Computed values

Sr2SeS in R-3m | r2SCAN+rVV10 | mean onsite force constant of the strontium atoms 82 N/m | mean onsite force constant of the selenium atoms 81 N/m | mean onsite force constant of the sulfur atoms 76 N/m
Gd3ScO6 in R-3 | r²SCAN | mean onsite force constant of the gadolinium atoms 246 N/m | mean onsite force constant of the scandium atoms 240 N/m | mean onsite force constant of the oxygen atoms 159 N/m
AlBiSr2Se5 in Cmc21 | r2SCAN+rVV10 | mean onsite force constant of the strontium atoms 63 N/m | mean onsite force constant of the bismuth atoms 106 N/m | mean onsite force constant of the aluminum atoms 162 N/m | mean onsite force constant of the selenium atoms 92 N/m
SrSF in Cmce | r²SCAN | mean onsite force constant of the strontium atoms 103 N/m | mean onsite force constant of the sulfur atoms 124 N/m | mean onsite force constant of the fluorine atoms 65 N/m